First-principles data

Zn2TeSe in P-4m2, no. 115, N incorporated on the Se sublattice, in the growth that favours it most; r2SCAN+rVV10 with HSE06 band edges; defect formation energy with EF halfway between the VBM and CBM: 1.61 eV
triclinic CaGe2O5, N incorporated on the O sublattice, site 2i at 0.38 0.23 0.07, in the growth that favours it most; r2SCAN with HSE06 band edges; defect formation energy with EF halfway between the VBM and CBM: 2.83 eV
HgCd2Se3 in Cc, no. 9, Li incorporated on the Hg sublattice, in the growth that favours it most; r2SCAN+rVV10 with HSE06 band edges; defect formation energy with EF halfway between the VBM and CBM: 0.41 eV
FeAs2 in Pnnm, Ge on As's site, in the growth that favours it most; r2SCAN with HSE06 band edges; defect formation energy with EF halfway between the VBM and CBM: 0.67 eV
orthorhombic LaTaO4, La vacancy, in the growth that favours it most; r2SCAN with HSE06 band edges (remark: further charges may be stable; The perfect crystal gains by a distortion that a defect or a carrier set off in the larger supercell, so it is probably unstable at 0 K, and these numbers are for the undistorted form); defect formation energy with EF halfway between the VBM and CBM: 1.95 eV
Ba2MgSi2O7 in C2/c, no. 15, Al incorporated on the Si sublattice, in the growth that favours it most; r2SCAN with HSE06 band edges (remark: further charges may be stable); defect formation energy with EF halfway between the VBM and CBM: 0.34 eV
RbDyS2 in R-3m, F on S's site, in the growth that favours it most; r2SCAN+rVV10 with HSE06 band edges; defect formation energy with EF halfway between the VBM and CBM: -0.27 eV
Ba2NH in R-3m, no. 166, H vacancy, in the growth that favours it most; r2SCAN with HSE06 band edges; defect formation energy with EF halfway between the VBM and CBM: -0.20 eV
BaAu2SnS4 in C2221, no. 20, La incorporated on the Ba sublattice, in the growth that favours it most; r2SCAN+rVV10 with HSE06 band edges (remark: further charges may be stable); defect formation energy with EF halfway between the VBM and CBM: 1.12 eV
Nd(SO4)(OH) in P21/c, no. 14, Zr incorporated on the Nd sublattice, in the growth that favours it most; r2SCAN with HSE06 band edges; defect formation energy with EF halfway between the VBM and CBM: 1.85 eV
wurtzite CdS, Y incorporated on the Cd sublattice, in the growth that favours it most; r2SCAN+rVV10 with HSE06 band edges (remark: further charges may be stable); defect formation energy with EF halfway between the VBM and CBM: 0.26 eV
MgCd4Te5 in I-4m2, no. 119, Cd on the Te site, site 2c at 0 0.5 0.25, in the growth that favours it most; r2SCAN+rVV10 with HSE06 band edges (remark: further charges may be stable); defect formation energy with EF halfway between the VBM and CBM: 2.11 eV